Computed values

With OFR2, we obtain for Ni4CuAu (space group No. 164) ((2,2) superlattice) a net moment of 0.37 μB per atom.
Calculations on NaMnMoO5 (space group No. 8) with r2SCAN+U (remark: the magnetic order is undecided) yield a net moment of 0.50 μB per atom.
Calculations on ZnMn2O4 (space group No. 141) with r2SCAN+D3 (remark: in its own antiferromagnetic order) yield a net moment of 0.00 μB per atom.
Calculations on alpha-Co (space group No. 194) (under uniaxial strain of -1.6% in the [1-100] direction) with HSE06 yield a net moment of 1.85 μB per atom. Measurements on unstrained Co (hcp, P63/mmc) find a saturation moment per atom of 1.71 μB.
With r2SCAN, we obtain for BaAg2IrF8 (space group P2/m) (+4.5% biaxial strain in the (100) plane, other dimensions held) a net moment of 0.08 μB per atom.
With r2SCAN+U+rVV10, we obtain for NaCu2HgCl6 (space group No. 15) a net moment of 0.10 μB per atom.
Calculations on the (11-20) surface of LaFe2Si (space group R3m) (7.8 Å film) with r2SCAN yield a net moment of 0.99 μB per atom.
With r2SCAN, we obtain for Sc3Pd2Au4 (space group No. 139) a net moment of 0.00 μB per atom.
With r2SCAN, we obtain for ordered Sr0.25Ca0.75Rh2 (space group No. 160) a net moment of 0.17 μB per atom.
With r2SCAN, we obtain for Co6Sn2B (space group Fm-3m) a net moment of 0.00 μB per atom.
With r2SCAN, we obtain for ordered AlAs0.75P0.25 (space group No. 121) a net moment of 0.00 μB per atom.
With HSE06, we obtain for Ba3NiO4 (space group No. 167) (under uniaxial strain of -1.2% in the [11-20] direction) a net moment of 0.25 μB per atom.
Calculations on TiGeTe (space group No. 129) with r2SCAN yield a net moment of 0.00 μB per atom.
With r2SCAN, we obtain for Y2CoP (space group No. 38) a net moment of 0.00 μB per atom.
Calculations on Rb3BiPu2Se6 (space group No. 12) with r2SCAN+rVV10 yield a net moment of 0.00 μB per atom.
With r2SCAN, we obtain for Zr2FeIr3 (space group R-3m) a net moment of 0.00 μB per atom.